DFT results

[PET-MAD-S 1.6 (machine-learned potential)] As1 Cd1 Ge1 N1 in P3m1: cell volume = 77.85 Å³, number of atoms in the cell = 4
[PBEsol] Cs1 K1 S1 Se1 in P3m1: unit-cell volume = 145.9 Å³, number of formula units Z = 1, volume per atom = 36.48 Å³
[HSE06] LaZn2Sb in P4/mmm: unit cell volume = 96.73 Å³, number of formula units Z = 1
[MACE-MPA-0 (machine-learned potential)] Co3 Ir2 Rh1 in Pmm2: volume of the conventional unit cell = 77.50 Å³, number of formula units Z = 1
[PET-OMAD-S (machine-learned potential)] TaV3Cu2 in C2/m: cell volume = 317.3 Å³, number of formula units Z = 4, volume per atom = 13.22 Å³
[optB88-vdW] anatase-type ZrO₂: volume of the unit cell = 175.6 Å³, number of atoms in the cell = 12
[r2SCAN] K1 O3 Pb1 Rb1 in C2/c: cell volume V = 473.8 Å³, number of formula units Z = 4
[rigid-ion Morse (force field)] ilmenite-type ZnGeO₃ in R3̄: volume of the conventional unit cell (hexagonal axes) = 291.8 Å³, number of formula units Z = 6
[r2SCAN] Nb1 Sn2 Ti1 in C2: unit cell volume (88 atoms) = 1785 Å³
[MACE-MPA-0+D3(BJ) (machine-learned potential)] Ir2 S1 Sb2 Te1 in P2₁: cell volume V = 243.1 Å³, number of formula units Z = 2
[r2SCAN+U+rVV10] Mn3 O8 Te2 in C2: cell volume = 351.8 Å³, number of atoms in the cell = 26
[r2SCAN] B2 RuGa: unit cell volume (2 atoms) = 26.95 Å³
[r2SCAN] Au1 Cs1 Sb1 in C2/m: volume of the unit cell (12 atoms) = 433.1 Å³, volume per atom = 36.09 Å³
[PBE+D3(BJ)] Ga2AlB3Sb6 in P3m1: cell volume V = 246.6 Å³, number of formula units Z = 1
[r2SCAN] C1 Hf1 Zr1 in Imma: unit cell volume (24 atoms) = 406.8 Å³
[LDA] As2 S3 Sb2 in R3̄m: volume of the conventional unit cell (hexagonal axes) = 451.2 Å³, number of atoms in the cell = 21
[PBEsol] As3 Ga4 N1 in Pm3̄m: unit cell volume = 133.7 Å³, number of atoms in the cell = 8
[EAM (force field)] TiW6 in R-3m: cell volume V (hexagonal axes) = 338.5 Å³, number of atoms in the cell = 21, volume per atom = 16.12 Å³
[PBEsol] AuScF4 in R-3m: unit-cell volume (hexagonal axes) = 238.1 Å³, number of atoms in the cell = 18, volume per atom = 13.23 Å³
[r2SCAN] N5 O2 Sc7 in C2/m: unit cell volume = 314.4 Å³, number of formula units Z = 2
[r2SCAN+D3(BJ)] WZ AlAs: volume of the conventional unit cell = 90.58 Å³, number of formula units Z = 2, volume per atom = 22.64 Å³
[vdW-DF-cx] K2TaNbO6 in Fm-3m: unit cell volume = 517.0 Å³, number of formula units Z = 4
[r2SCAN+rVV10] Ag2SiF6 in C2/m: unit cell volume (18 atoms) = 221.8 Å³
[rev-vdW-DF2] orthorhombic GeSe: cell volume = 189.0 Å³, number of formula units Z = 4, volume per atom = 23.63 Å³
[PBE] C2 Hf1 Si1 in P6₃mc: conventional cell volume (Z = 2) = 106.0 Å³
[r2SCAN] Ga1 Ge2 La1 Ni1 in I4mm: conventional cell volume = 187.0 Å³, number of atoms in the cell = 10
[PBEsol] FeMn in P4/mmm (remark: doubtful): unit cell volume = 20.16 Å³, number of atoms in the cell = 2, volume per atom = 10.08 Å³
[r2SCAN] As1 Bi1 Ni2 in P6̄m2: unit-cell volume = 66.87 Å³, number of atoms in the cell = 4
[r2SCAN] Cu4 Ga1 La1 in Cmmm: unit-cell volume (12 atoms) = 193.3 Å³
[HSE06] Fe1 W3 in Cmmm: volume of the conventional unit cell = 120.8 Å³, number of atoms in the cell = 8
[r2SCAN+rVV10] Re1 Te2 in Pa3̄: volume of the unit cell (12 atoms) = 276.1 Å³
[TPSS] Al1 As2 B1 in R3m: unit-cell volume (hexagonal axes, 12 atoms) = 222.8 Å³